Calculated properties

Cu2AgPS4 in No. 31, Ag vacancy diffusion, ion charge: 1, path: the easiest
functional: r²SCAN on a learned potential's paths
activation energy for migration solely on the moving element's own sublattice: 1.04 eV